Simulation summary

When In3AlAs4 (space group P3m1) is calculated with SCAN0, the volume of the unit cell is 210.2 Å³, the number of formula units Z is 1 and the volume per atom is 26.27 Å³. When Sr$_3$LaCo$_2$Fe$_2$O$_{12}$ (space group R3) is calculated with r2SCAN+U, the volume of the unit cell (hexagonal axes, Z = 3) is 677.4 Å³.